Calculated properties

| Compound | Space group | Functional | Result |
|---|---|---|---|
| Y₆Sb₂Te₃Se | C2/m, no. 12 | r2SCAN+rVV10 | elastic constant (C44) 72.9 GPa; elastic constant (C55) 31.4 GPa; elastic constant (C66) 25.3 GPa; elastic constant (C15) 20.3 GPa; elastic constant (C25) -10.7 GPa; elastic constant (C35) -8.7 GPa |
| C₈H₆ClF₃N₂O₄ | P1̄, no. 2 | r2SCAN+rVV10 | elastic constant (C11) 22.3 GPa; elastic constant (C12) 4.9 GPa; elastic constant (C13) 9.4 GPa; elastic constant (C22) 25.6 GPa; elastic constant (C23) 14.8 GPa; elastic constant (C33) 35.3 GPa |
| Y₅GaTe₅ | C2/m, no. 12 | r2SCAN+rVV10 | elastic constant (C46) 0.1 GPa |
| CuZn(OH)₃Cl | P2₁/m, no. 11 | r2SCAN+rVV10 | elastic constant (C46) 1.2 GPa |
| LaPtAl | Pnma | r2SCAN | elastic constant (C11) 145 GPa; elastic constant (C12) 70.3 GPa; elastic constant (C13) 86.6 GPa; elastic constant (C22) 138 GPa; elastic constant (C23) 82.8 GPa; elastic constant (C33) 116 GPa |
| LiHoW2O8 | P2/c | r2SCAN | elastic constant (C11) 204 GPa; elastic constant (C12) 63.2 GPa; elastic constant (C13) 82.6 GPa; elastic constant (C22) 120 GPa; elastic constant (C23) 66.2 GPa; elastic constant (C33) 200 GPa |
| Y₈CoIr₂ | C2/m, no. 12 | r2SCAN | elastic constant (C11) 104 GPa; elastic constant (C12) 46.6 GPa; elastic constant (C13) 41.7 GPa; elastic constant (C22) 82.2 GPa; elastic constant (C23) 36.1 GPa; elastic constant (C33) 83.8 GPa |
| La₂Pd₂In | P4/mbm, no. 127 | r2SCAN | elastic constant (C11) 100 GPa; elastic constant (C12) 59.7 GPa; elastic constant (C13) 63.2 GPa; elastic constant (C33) 106 GPa; elastic constant (C44) 34.7 GPa; elastic constant (C66) 33.1 GPa |
| ordered Cd₀.₅Zn₀.₅Se | P4̄m2, no. 115 | r2SCAN+rVV10 | elastic constant (C11) 93.4 GPa; elastic constant (C12) 33.3 GPa; elastic constant (C13) 52.6 GPa; elastic constant (C33) 80.0 GPa; elastic constant (C44) 28.0 GPa; elastic constant (C66) 11.7 GPa |
| Ni₁₃Al₂ | P1̄, no. 2 | r2SCAN | elastic constant (C45) -10.8 GPa; elastic constant (C46) 3.8 GPa; elastic constant (C56) 9.8 GPa |
| SrGeSe₂ | C2/c, no. 15 | r2SCAN+rVV10 | elastic constant (C46) 1.0 GPa |
| YNiGa | Pnma | r2SCAN | elastic constant (C44) 43.1 GPa; elastic constant (C55) 14.6 GPa; elastic constant (C66) 31.7 GPa |
| Mg₈AuAl₂ | Immm, no. 71 | r2SCAN | elastic constant (C11) 92.8 GPa; elastic constant (C12) 42.5 GPa; elastic constant (C13) 17.9 GPa; elastic constant (C22) 74.5 GPa; elastic constant (C23) 47.2 GPa; elastic constant (C33) 75.6 GPa |
| Zr₄Zn₂O | C2/m, no. 12 | r2SCAN | elastic constant (C46) 9.4 GPa |
| Y₂MgRhO₆ | P2₁/c, no. 14 | r2SCAN | elastic constant (C11) 267 GPa; elastic constant (C12) 152 GPa; elastic constant (C13) 107 GPa; elastic constant (C22) 309 GPa; elastic constant (C23) 128 GPa; elastic constant (C33) 274 GPa |
| Tm₈CoIn₃ | P6₃mc, no. 186 | r2SCAN | elastic constant (C11) 113 GPa; elastic constant (C12) 40.5 GPa; elastic constant (C13) 39.4 GPa; elastic constant (C33) 81.5 GPa; elastic constant (C44) 44.4 GPa |
| Zr₂Co₃Ga₄ | Fmmm, no. 69 | r2SCAN | elastic constant (C11) 228 GPa; elastic constant (C12) 86.6 GPa; elastic constant (C13) 43.7 GPa; elastic constant (C22) 246 GPa; elastic constant (C23) 80.8 GPa; elastic constant (C33) 276 GPa |
| Ba₂GeS₅ | Cm, no. 8 | r2SCAN+rVV10 | elastic constant (C46) 2.2 GPa |
| Sr₂FeAuO₆ | C2/m, no. 12 | r2SCAN+U | elastic constant (C11) 274 GPa; elastic constant (C12) 93.1 GPa; elastic constant (C13) 115 GPa; elastic constant (C22) 261 GPa; elastic constant (C23) 114 GPa; elastic constant (C33) 265 GPa |
| AgTi₄(PO₄)₆ | P1̄, no. 2 | r2SCAN | elastic constant (C45) -10.8 GPa; elastic constant (C46) -0.4 GPa; elastic constant (C56) 11.5 GPa |
| C₈H₅F₃N₂ | P3₂, no. 145 | r2SCAN+rVV10 | elastic constant (C15) 0.7 GPa |
| TiRuTe | F-43m | r2SCAN | elastic constant (C11) 241 GPa; elastic constant (C12) 118 GPa; elastic constant (C44) 58.0 GPa |
| NaVO(PO4) | P21/c | r2SCAN+U | elastic constant (C11) 152 GPa; elastic constant (C12) 59.7 GPa; elastic constant (C13) 54.8 GPa; elastic constant (C22) 256 GPa; elastic constant (C23) 66.4 GPa; elastic constant (C33) 169 GPa |
| Ag₂BiScSe₄ | P2/m, no. 10 | r2SCAN | elastic constant (C44) 30.6 GPa; elastic constant (C55) 16.8 GPa; elastic constant (C66) 13.0 GPa; elastic constant (C15) 2.3 GPa; elastic constant (C25) 4.5 GPa; elastic constant (C35) -10.9 GPa |